a (10-1)-oriented Pb2(HF2)(PF6)F2 surface (P-1, #2) (outermost layer 2 F, subsurface F, from the bulk band edges) was studied in r²SCAN+rVV10, where its surface ionization energy equals 8.41 eV.
a (110)-oriented CuInSiS4 surface (I-4, #82) (outermost layer S, subsurface CuIn, from the bulk band edges) was studied in r2SCAN, where its surface ionization energy equals 6.39 eV.
Within r²SCAN+U+rVV10, a (021)-oriented Cu3ScO6 surface (Cmmm, #65) is found to have a surface ionization energy of 6.42 eV.
Within HSE06, a (001)-oriented Ca4FeN4 surface (Ibca, #73) (outermost layer N, subsurface 2 Ca, from the bulk band edges) is found to have a surface ionization energy of 4.28 eV.
The (111) surface of Ba2ZnTeO6 (Fm-3m) (ending in half a plane of Zn over BaO3, from the bulk band edges) was studied in HSE06, where its surface ionization energy equals 5.76 eV.
Within HSE06, a (001)-oriented NbSbF10 surface (P-1, #2) (outermost layer F, subsurface F and F, from the bulk band edges) is found to have a surface ionization energy of 11.92 eV.
Within HSE06, a (110)-oriented K2PdCl4 surface (P4/mmm, #123) (outermost layer half a layer of K, subsurface Cl, from the bulk band edges) is found to have a surface ionization energy of 5.78 eV.
a (110)-oriented Mg3ZnTe4 surface (P-43m, #215) (outermost layer MgZnTe2, subsurface Mg2Te2, from the bulk band edges) was studied in HSE06, where its surface ionization energy equals 6.27 eV.
The (11-20) surface of In5NP4 (R3m) (4.0 Å film) was studied in HISS, where its surface ionization energy equals 6.22 eV.
a (100)-oriented cubic BaSnO3 surface (Pm-3m, #221) (outermost layer BaO, subsurface SnO2, from the bulk band edges) was studied in r2SCAN, where its surface ionization energy equals 3.99 eV. In experiments on BaSnO3 (Pm-3m), the surface ionisation energy is 7.01 eV.
Within r2SCAN, a (110)-oriented NaPbSmO4 surface (P4122, #91) (remark: 4f levels left out) is found to have a surface ionization energy of 4.99 eV.
The (110) surface of C10H12FeN6O2PdS4 (P-1) (ending in H over C, H, HN, C, half a plane of H, C, H, C, HN and C, from the bulk band edges) was studied in r²SCAN+rVV10, where its surface ionization energy equals 3.92 eV.
Within HSE06, a (110)-oriented HfW2O8 surface (P213, #198) (outermost layer O (out of Hf2W2O5), subsurface O, W, O, O, 2 O, O, Hf2W2O4 (out of Hf2W2O5) and O, from the bulk band edges) is found to have a surface ionization energy of 9.99 eV.
The (10-11) surface of HfPt2O6 (P-31m) (12.5 Å film) was studied in r2SCAN, where its surface ionization energy equals 6.21 eV.
a (001)-oriented Ca2Fe7O11 surface (C2/m, #12) (outermost layer CaO, subsurface O and Fe, from the bulk band edges) was studied in r2SCAN, where its surface ionization energy equals 2.51 eV.
Within r2SCAN, a (100)-oriented CuAlTeO6 surface (P42nm, #102) (outermost layer 3 O, subsurface CuAlTe, pattern: 2 of 2 that end so, from the bulk band edges) is found to have a surface ionization energy of 8.15 eV.
a (011)-oriented La11Y5O24 surface (C2, #5) (outermost layer 3 O, subsurface 3 O and O, from the bulk band edges) was studied in r2SCAN, where its surface ionization energy equals 5.31 eV.
a (100)-oriented AgSbS surface (Pnma, #62) (film thickness 18.5 Å) was studied in r²SCAN+D3(BJ)-ATM, where its surface ionization energy equals 4.79 eV.
Within r2SCAN, a (010)-oriented Ca2MgAl2Si3O12 surface (P-1, #2) (outermost layer 2 O, subsurface MgAlO2, from the bulk band edges) is found to have a surface ionization energy of 7.66 eV.
a (110)-oriented BaPdS2 surface (Cmcm, #63) (film thickness 17.0 Å) was studied in LDA, where its surface ionization energy equals 3.64 eV.
Within r2SCAN, a (101)-oriented C6H5N3 surface (P21/m, #11) is found to have a surface ionization energy of 5.69 eV.
Within HSE06, a (10-1)-oriented AgV3O8 surface (P21/m, #11) (outermost layer half a layer of Ag, subsurface O, from the bulk band edges) is found to have a surface ionization energy of 6.75 eV.
Within r²SCAN+rVV10, a (0001)-oriented Bi2GeSe4 surface (R-3m, #166) (outermost layer Se, subsurface Bi, from the bulk band edges) is found to have a surface ionization energy of 5.57 eV.
Within r2SCAN, the (001) surface of Th7Zr3O20 (P-1) is found to have a surface ionization energy of 5.99 eV.
Within r²SCAN+rVV10, the (010) surface of Ba2SrSb2 (P21/c) (ending in Ba over Ba and Sr, from the bulk band edges) is found to have a surface ionization energy of 2.79 eV.
a (110)-oriented KNa2Sb surface (Fm-3m, #225) (film thickness 13.6 Å) was studied in r2SCAN, where its surface ionization energy equals 3.34 eV.
a (0001)-oriented NiF3 surface (R-3, #148) (outermost layer half a layer of Ni, subsurface 3 F, from the bulk band edges) was studied in r²SCAN+U (remark: The electron affinity lies outside the usual range, so it may be wrong), where its surface ionization energy equals 10.70 eV.
Within r²SCAN+U, a (11-1)-oriented thortveitite-type Mn2P2O7 surface (outermost layer half a layer of O, subsurface half a layer of O and P, from the bulk band edges) is found to have a surface ionization energy of 7.70 eV.
Within r2SCAN, a (0001)-oriented hexagonal Li3P surface (P63/mmc, #194) (outermost layer Li, subsurface LiP, from the bulk band edges) is found to have a surface ionization energy of 3.08 eV.
Within r2SCAN, a (111)-oriented anti-bixbyite Ca3N2 surface (outermost layer 3 Ca, subsurface 3 Ca and 3 Ca, from the bulk band edges) is found to have a surface ionization energy of 2.48 eV.
Within r²SCAN+U, a (101)-oriented SrCrF4 surface (I4/mcm, #140) (outermost layer F, subsurface Cr, from the bulk band edges) is found to have a surface ionization energy of 5.33 eV.
Within HSE06, the (001) surface of BaAl4O7 (C2/c) (ending in O over O and Al2O, from the bulk band edges) is found to have a surface ionization energy of 6.83 eV.